| Compound | Space group | Functional | Remark | Result |
|---|---|---|---|---|
| BaB2Se4 | Cccm | r2SCAN+rVV10 with HSE06 band edges | only lower bounds | p-type limit of E$_{F}$ − E$_{V}$ -0.35 eV; n-type doping limit (E$_{CBM}$ − E$_{F}$) 0.78 eV |
| orthorhombic As1 Bi1 Ca2 O6 | Cmc2$_{1}$, #36 | r2SCAN with HSE06 band edges | - | p-type limit of E$_{F}$ − E$_{V}$ 0.66 eV |
| trigonal Hf2 N2 S1 | P-3m1, #164 | r2SCAN with HSE06 band edges | - | p-type limit of E$_{F}$ − E$_{V}$ 0.01 eV; n-type doping limit (E$_{CBM}$ − E$_{F}$) -1.06 eV |
| orthorhombic Ba1 Cu1 S3 Sc1 | Cmcm, #63 | r2SCAN with HSE06 band edges | - | p-type limit of E$_{F}$ − E$_{V}$ -0.60 eV; n-type doping limit (E$_{CBM}$ − E$_{F}$) 0.21 eV |
| monoclinic N1 O1 S2 Y3 | C2/m, #12 | r2SCAN with HSE06 band edges | - | p-type limit of E$_{F}$ − E$_{V}$ 1.88 eV; n-type doping limit (E$_{CBM}$ − E$_{F}$) 0.02 eV |
| C6H5Cu2N5 | P21/c | r2SCAN+rVV10 with HSE06 band edges | only lower bounds | p-type limit of E$_{F}$ − E$_{V}$ 1.17 eV |
| orthorhombic B1 Cu1 Se2 | Pna2$_{1}$, #33 | r2SCAN with HSE06 band edges | - | p-type limit of E$_{F}$ − E$_{V}$ -0.91 eV; n-type doping limit (E$_{CBM}$ − E$_{F}$) 2.00 eV |
| monoclinic dysprosium iodate (Dy(IO$_{3}$)$_{3}$) | P2$_{1}$/c, #14 | r2SCAN with HSE06 band edges | only lower bounds | p-type limit of E$_{F}$ − E$_{V}$ 1.21 eV |
| orthorhombic Cd1 Cu2 S4 Si1 | Pmn2$_{1}$, #31 | r2SCAN with HSE06 band edges | - | p-type limit of E$_{F}$ − E$_{V}$ 0.11 eV; n-type doping limit (E$_{CBM}$ − E$_{F}$) 0.96 eV |